Q: What does r2SCAN meta-GGA give for LaScO<sub>2</sub>S (P4mm, #99) (remark: signs depend on the cell's orientation)?
A: The piezoelectric stress coefficient (e15) is 0.23 C/m², the piezoelectric stress coefficient (e31) is 0.11 C/m² and the piezoelectric stress coefficient (e33) is 0.77 C/m².

Task: estimate the r²SCAN+rVV10 result for monoclinic CsEuAsS₃ (P2₁/c).
Answer: rms displacement along one axis at 298 K (Cs) 0.148 Å, rms displacement along one axis at 298 K (Eu) 0.137 Å, rms displacement along one axis at 298 K (As) 0.125 Å and rms displacement along one axis at 298 K (S) 0.145 Å

Task: estimate the r2SCAN meta-GGA result for Ti2Ir3Al2 (R-3m).
Answer: colour CIELAB (L*) 74, colour CIELAB (a*) 2, colour CIELAB (b*) -1 and colour CIELAB (C*) 2

Q: What does r2SCAN meta-GGA give for CaHfGeO<sub>5</sub> (C2/c, #15)?
A: The volume is 13.3 Å³ per atom.

Task: estimate the r2SCAN meta-GGA result for TaMoCo (Ima2, #46).
Answer: electrons per atom (filled shells, Ta 5d) 4.0, band centre from the Fermi level (filled shells, Ta 5d) -2.48 eV, electrons per atom (filled shells, Mo 4d) 5.3, band centre from the Fermi level (filled shells, Mo 4d) -2.41 eV, electrons per atom (filled shells, Co 3d) 7.8 and band centre from the Fermi level (filled shells, Co 3d) -2.34 eV

Task: estimate the r2SCAN meta-GGA result for AgAu6 (P4/mmm).
Answer: unscreened plasma energy of free electrons 5.85 eV, least unscreened plasma energy over polarisations 5.69 eV, plasmonic quality −ε1/ε2 at 633 nm 1.7, sunlight absorbed by an opaque piece 26 %, daylight through a 10 nm film 43 % and width of hyperbolic range 0.00 eV

Task: estimate the HSE06 hybrid DFT result for SnSiF<sub>6</sub> (R-3m, #166).
Answer: theoretical least direct gap 6.70 eV and theoretical band gap with spin-orbit coupling 6.34 eV

Task: estimate the r2SCAN meta-GGA result for Zr<sub>8</sub>O<sub>3</sub>N<sub>2</sub> (C2/m, #12) (remark: metallic, and in good metals electrons carry most of the heat).
Answer: electronic thermal conductivity by Wiedemann Franz at 300 K 6.3 W/(m K), bulk over shear modulus 1.77, longitudinal sound speed 6.81 km/s, transverse sound speed 3.87 km/s, mean sound speed 4.30 km/s, Debye temperature 521 K and minimum lattice thermal conductivity 1.3 W/(m K)